Simulation summary

In₃AlGa₂S₃Se₃ (Cm)
functional: PET-MAD-S 1.6+D3(BJ) (machine-learned potential)
volume of the conventional unit cell: 605.8 Å³
number of atoms in the cell: 24

BeHgS₂ (P4̄m2)
functional: vdW-DF3-opt2
volume of the conventional unit cell: 77.69 Å³
number of atoms in the cell: 4

Sb3S4Cl (C2/m)
functional: r2SCAN+rVV10
volume of the conventional unit cell: 371.4 Å³
number of atoms in the cell: 16

Pd₂Te₃ (R3̄m)
functional: vdW-DF3-opt1
volume of the conventional unit cell (hexagonal axes): 349.4 Å³
number of atoms in the cell: 15

VGa3 (I4/mmm)
functional: HISS
volume of the conventional unit cell: 113.0 Å³
number of formula units Z: 2

CIN (R3m)
functional: HSE06+D3
volume of the conventional unit cell (hexagonal axes): 253.7 Å³
number of atoms in the cell: 9
volume per atom: 28.19 Å³

WMoC (Pca2₁)
functional: r2SCAN+rVV10
volume of the conventional unit cell (Z = 4): 148.3 Å³
volume per atom: 12.36 Å³

Y₂Co₂Ga (Cmmm)
functional: r²SCAN
volume of the conventional unit cell: 195.6 Å³
number of formula units Z: 2

Rh₃CoO₆ (Amm2)
functional: PBE+U
volume of the conventional unit cell (20 atoms): 223.0 Å³

HgZn₃SeTe₃ (Amm2)
functional: GGA-PBEsol
volume of the conventional unit cell (16 atoms): 450.0 Å³

NiGe2 (Cmce)
functional: r²SCAN
volume of the conventional unit cell (24 atoms): 355.0 Å³
volume per atom: 14.79 Å³

CuTi11O24 (Immm)
functional: r2SCAN+U
volume of the conventional unit cell (Z = 2): 750.2 Å³

Ag₂CaNI (P4/mmm)
functional: PET-MAD-S 1.6 (machine-learned potential)
volume of the conventional unit cell (Z = 1): 102.1 Å³

AgAlS₂ (P3m1)
functional: r2SCAN+rVV10
volume of the conventional unit cell (Z = 1): 72.52 Å³

CaTiAu₂Ge (I4̄m2)
functional: optB88-vdW
volume of the conventional unit cell (Z = 2): 206.3 Å³
volume per atom: 20.63 Å³

In₃Ga₄P₄As₃ (R3m)
functional: r²SCAN
volume of the conventional unit cell (hexagonal axes): 993.6 Å³
number of formula units Z: 3